DFT results

CuAg2 in No. 139 / r²SCAN / ε1 at 633 nm -15 / optical dielectric constant (imaginary part, 633 nm) 3.3
KNaTeO3·3H2O in P31c / r²SCAN (remark: signs depend on the cell's orientation) / second-order nonlinear coefficient d33 -0.74 pm/V / second-order nonlinear coefficient d31 -0.15 pm/V / second-order nonlinear coefficient d11 0.05 pm/V
half-Heusler MgCuSn / r²SCAN / electron-phonon resistivity at 300 K 5.8 μΩ cm
La4Pt2In5 in No. 10 / r²SCAN / DOS at EF 0.70 per eV per atom
Ba3As2S8 in No. 164 / r2SCAN+rVV10 shifted to the HSE06 gap / n(0) 2.29 / electronic contribution to the dielectric constant 5.23 / real part of the complex refractive index at 589 nm 2.40 / Δn (long-wavelength limit) 0.032 / optical birefringence at 589 nm 0.008 / direct optical absorption onset E_onset at 1 μm⁻¹ 2.68 eV
TbAgAs2 in Pnma, (411) surface / r²SCAN / ΔE_O* (r2SCAN) -0.151 eV / ΔE_OOH* (r2SCAN) 2.37 eV / E_ads(O) − E_ads(OOH) (r²SCAN) -2.52 eV
LiTlBr4 in No. 82 / r2SCAN+rVV10 / density-of-states mass of conduction electrons 0.55 m_0 / effective density of states for electrons at T = 300 K 1e+19 cm⁻³ / energy separation between the two lowest conduction bands 3.53 eV / mh 2.1 m_0 / valence band DOS mass 6.0 m_0 / effective density of states in the valence band at 300 K 3.7e+20 cm⁻³
NaCl-type baria, strained +1.5% in shear between [001] and [110] / PET-OMat-S (machine-learned potential) / E_strain 0.575 meV/atom / τ 0.546 GPa
SrCaMgIn in No. 216 / r²SCAN / average Bader volume of Sr 22.3 Å³ / average Bader volume of Ca 17.4 Å³ / average Bader volume of Mg 34.3 Å³ / average Bader volume of In 52.8 Å³
KLiCd3O4 in No. 8 / r²SCAN / enthalpy of formation -1.39 eV per atom
SrS3 in Aea2 / HSE / crystal density 2.998 g/cm^3 / mean NN distance 2.296 Å / lattice parameter a 6.997 Å / lattice parameter b 8.073 Å / lattice constant c 7.211 Å / average distance d_avg from Sr to the 9 nearest atoms 3.186 Å
TlZnSbF6 in No. 143 / r²SCAN / density-of-states mass of conduction electrons 1.3 m_0 / effective density of states for electrons at T = 300 K 3.9e+19 cm⁻³ / energy separation between the two lowest conduction bands 1.09 eV / mh 6.9 m_0 / valence band DOS mass 12 m_0 / effective density of states in the valence band at 300 K 1e+21 cm⁻³